r2SCAN meta-GGA run on LuNiGa4 in Cmcm finished: worst-axis ρ_0λ = 26.7 ×10⁻¹⁶ Ω m²
r2SCAN meta-GGA run on ErB2C2 in P4/mbm finished: worst-axis ρ_0λ = 15.5 ×10⁻¹⁶ Ω m²
r2SCAN meta-GGA run on TiCoNiPt in Pmmm finished: worst-axis ρ_0λ = 30.0 ×10⁻¹⁶ Ω m², charge-current spin polarization P_j = -30 %
r2SCAN meta-GGA run on PdCu2Zn3 in P4/mmm finished: worst-axis ρ_0λ = 10.1 ×10⁻¹⁶ Ω m²